First-principles data

| compound | symmetry | functional | lightness in the CIE L*a*b* color space | CIELAB a* | CIELAB b* | chroma (C*_ab) |
|---|---|---|---|---|---|---|
| CaRhAuSi2 | No. 119 | r²SCAN | 75 | 3 | 13 | 14 |
| Sr3In4Ge2 | C2/m | r²SCAN | 80 | 0.00 | -3 | 3 |
| Y4NiCu3 | Pmm2 | r²SCAN | 80 | -2 | 9 | 9 |
| NbPd6Au2 | No. 136 | r²SCAN | 84 | -1 | -1 | 1 |
| Ca2MgBiN | No. 123 | r²SCAN | 64 | -1 | -5 | 5 |
| PdPtIn | No. 11 | r²SCAN | 79 | 1 | 7 | 7 |
| Sr2AuSi3 | No. 69 | r²SCAN | 70 | -2 | -3 | 4 |
| SrScBi2 | No. 166 | r2SCAN+rVV10 | 66 | 2 | 3 | 4 |
| Zr2Pd2Sn | P4/mbm | r²SCAN | 79 | 1 | 0.00 | 1 |
| TiPt5Sb | No. 123 | r²SCAN | 85 | -3 | 0.00 | 3 |
| Sr3Pd4Si2 | No. 12 | r²SCAN | 75 | 1 | 7 | 7 |
| Pt5Cu2Al | No. 55 | r²SCAN | 84 | 1 | 4 | 4 |
| YZr7 | Fm-3m | r²SCAN | 79 | 2 | 2 | 3 |
| BaPdCu2Ga4 | No. 166 | r²SCAN | 78 | -1 | 8 | 8 |
| Y3Ge2Se | No. 71 | r²SCAN | 64 | 3 | 3 | 4 |
| Mn2TiAl | No. 123 | r²SCAN | 75 | 1 | -4 | 4 |